Computed values

Q: What does DFT-HSE06 give for SrScPd₂Al [I4̄m2, No. 119]?
A: The density of electronic states g(E) within roughly 0.4 eV on either side of the Fermi level is 0.547 states/eV per atom.

Q: What does DFT-r2SCAN give for FeCo₂Pt₂Pd₃ [P4/nmm, No. 129] (2:2 superlattice)?
A: The density of electronic states g(E) within roughly 0.4 eV on either side of the Fermi level is 0.829 states/eV per atom, the electron spin polarization in an energy window around EF is -40.77 % and the largest atomic spin magnetic moment is 3.232 μ_B.

Q: What does rVV10 give for bromine substituting for tellurium (Br(Te)) in Y₁₀In₃Te₃ [P6̄2m, No. 189] (1 in every 6 substituted)?
A: The density of electronic states g(E) within roughly 0.4 eV on either side of the Fermi level is 0.840 states/eV per atom.

Q: What does r²SCAN+rVV10 give for iridium substituting for nickel (Ir(Ni)) in ZrNi₂Si₂ [I4/mmm, No. 139] (1 in every 10 substituted)?
A: The density of electronic states g(E) within roughly 0.4 eV on either side of the Fermi level is 0.539 states/eV per atom.

Task: estimate the DFT-r2SCAN result for LaAg₂Al₂ [Fmmm, No. 69].
Answer: density of electronic states g(E) within roughly 0.4 eV on either side of the Fermi level 0.533 states/eV per atom

Task: estimate the DFT-r2SCAN result for sulfur substituting for tellurium (S(Te)) in Pd₂Te₃ [R3̄c, No. 167] (1 in every 18 substituted) (remark: doubtful: it relaxed to a cell whose proportions differ from the given one's by over 8%).
Answer: density of electronic states g(E) within roughly 0.4 eV on either side of the Fermi level 0.515 states/eV per atom

Q: What does DFT-r2SCAN give for platinum substituting for iron (Pt(Fe)) in CaFe₆Ge₆ [P6/mmm, No. 191] (1 in every 18 substituted) (remark: doubtful: the run may have ended in a false, metastable or unconverged electronic or spin state)?
A: The density of electronic states g(E) within roughly 0.4 eV on either side of the Fermi level is 0.574 states/eV per atom, the electron spin polarization in an energy window around EF is 3.13 %, the total spin magnetic moment of the cell is 1.19 μ_B and the largest atomic spin magnetic moment is 2.305 μ_B.

Q: What does vdW-DF3-opt2 give for Pt5Ni3Si8 [Pm]?
A: The density of electronic states g(E) within roughly 0.4 eV on either side of the Fermi level is 0.271 states/eV per atom.